Simulation summary

Cu2MoSe4 [I-42m, no. 121] by r2SCAN+SOC (remark: The undoped crystal's own electrons and holes change the coefficient by 10 μV/K or more up to 10¹⁸ per cm³ at 900 K, and the second set's often at heavier doping and lower temperature too. Those values hang on the gap, and on giving electrons and holes the same relaxation time. r2SCAN usually makes a gap too narrow. HSE06 gives these bands a gap of 1.51 eV) → thermopower of the undoped material at 600 K assuming DOS-proportional scattering 576 μV K⁻¹, thermopower of the undoped material at 900 K assuming DOS-proportional scattering 419 μV K⁻¹
Sc12HfAl3 [P4/mmm] by r²SCAN → ρλ along the worst axis 53.9 ×10⁻¹⁶ Ω m², current spin polarization 4 %
Mg2Si5N8 [Cc] by r²SCAN → Frohlich constant for electrons 1.38, electron polaron binding energy Ep 111 meV, polaron mass for electrons 0.56 mₑ
W2MoSi6 [C222, no. 21] by r²SCAN → DOS at EF with SOC 0.009 per eV per atom
LiAcO2 [Cmcm, no. 63] by r²SCAN → theoretical lowest direct bandgap including spin-orbit interaction 3.31 eV
Ti2Pt3Si4 [Cmce] by r²SCAN → density of states at the Fermi level 0.44 per eV per atom
Ba2SrCaTe4 [P2/m, no. 10], Bi-on-Te substitution (next to 3 Ba, 2 Ca and 1 Sr), 1/16 substitution by vdW-DF-C09 → theoretical largest gap near EF 1.338 eV, theoretical electronic gap between occupied and empty levels 0.000 eV
RbKSb2S4 [C2, no. 5] by SG4 → min. optical phonon freq. at Γ (imag. as negative) 40.35 cm-1